Computed values

Crystal & Symmetry & System & Functional & Remark & Result \\
\hline
FeCoGa & I4mm & - & SevenNet-0 (machine-learned potential) & doubtful: it relaxed to a cell whose proportions differ from the given one's by over 8% & enthalpy of formation -0.18 eV/atom \\
rhombohedral MoS$_2$ & - & Mo self-interstitial & DD-RSH-CAM & - & trap level E$_t$ − E$_v$ (2+/+) 0.46 eV; trap depth E$_c$ − E$_t$ (2+/+) 0.88 eV; trap level E$_t$ − E$_v$ (+/0) 1.19 eV; trap depth E$_c$ − E$_t$ (+/0) 0.15 eV \\
tetragonal CsSnIBr$_2$ & P4/mmm, No. 123 & - & r²SCAN+rVV10 & - & Cs 5p electron count per atom (filled states) 6.0; cesium 5p band centre (filled states only, valence band top at zero) -9.69 eV; Sn 5s electron count per atom (filled states) 1.9; tin 5s band centre (filled states only, valence band top at zero) -6.71 eV; Sn 5p electron count per atom (filled states) 1.6; I 5p electron count per atom (filled states) 5.4 \\
tetragonal Rh$_3$CuIn$_4$ & I4/mmm, No. 139 & - & r2SCAN & - & real permittivity ε′ at 633 nm -2.1; ε$_2$ at 633 nm 11 \\
monoclinic Ca$_2$Ta$_2$O$_7$ & C2/m, No. 12 & Ti substitutional on Ta, optimal growth conditions for forming the defect & r²SCAN with HSE06 band edges & further charges may be stable & defect formation energy E^f for a mid-gap Fermi level 0.22 eV \\
tetragonal Mg$_2$Pd$_5$Bi & I4/mmm, No. 139 & - & r2SCAN & - & cell volume per atom 16.4 Å³ per atom \\
La2CuAu & Pmc21 & - & r2SCAN & - & principal EFG component V$_{zz}$ at the Cu site -3.97 ×10²¹ V/m²; asymmetry parameter of the electric field gradient at Cu 0.35; magnitude of C$_Q$(Cu) 21.1 MHz; highest Cu NQR frequency 10.8 MHz \\
monoclinic ordered Hf$_{0.5}$Ti$_{0.5}$Ge & P2/m, No. 10 & - & PBEsol+DMFT & - & maximum PM-phase persistent d-shell moment 0.122 Bohr magnetons; instantaneous d-shell moment (maximum over sites) 1.598 Bohr magnetons; mass enhancement m*/m 1.104 \\
monoclinic RbH$_5$ & C2/m, No. 12 & - & r²SCAN shifted to the HSE06 gap & - & refractive index n (λ → ∞) 1.67; clamped-ion dielectric permittivity ε(∞) 2.80; refractive index at a wavelength of 589 nm 1.74; Δn (long-wavelength limit) 0.308; Δn at 589 nm 0.370; Abbe's number 12 \\
Ag2Zn4Al3 & C2/m & - & r2SCAN & - & Ag 4d projected DOS at the Fermi level (states/eV per Ag atom) 0.049; Zn 3d projected DOS at the Fermi level (states/eV per Zn atom) 0.010; Al 3p projected DOS at the Fermi level (states/eV per Al atom) 0.27 \\
orthorhombic Sc$_2$Ni$_2$Sn & Cmmm, No. 65 & - & r2SCAN & - & compression modulus 103 GPa \\
orthorhombic Rb$_2$TiVS$_4$ & Fddd, No. 70 & - & HSE06 & - & calculated smallest direct gap 1.82 eV \\
trigonal ordered Hf$_{0.5}$Ti$_{0.5}$Fe$_2$ & P-3m1, No. 164 & - & r2SCAN & - & DOS at the Fermi level 0.50 per eV per atom \\
triclinic Sr$_4$TiN$_4$ & P-1, No. 2 & - & r²SCAN+SOC & - & spin splitting ΔE$_{VB}$ 0.00 meV; VB spin-splitting coefficient α 0.00 eV Å; spin splitting of the conduction band 0.00 meV; spin-splitting strength α in the conduction band 0.00 eV Å \\
orthorhombic In$_2$SnO$_5$ & Cmcm, No. 63 & Sn vacancy, optimal growth conditions for forming the defect & r²SCAN with HSE06 band edges & - & defect formation energy E^f for a mid-gap Fermi level 6.10 eV \\
monoclinic In$_2$NpCl$_4$F$_2$ & C2/m, No. 12 & - & r²SCAN+rVV10 & - & valence-band effective DOS at 300 K 8.3e+19 cm⁻³; ΔE to next VB (same spin) 0.03 eV; energy distance to the opposite-spin VBM 0.05 eV \\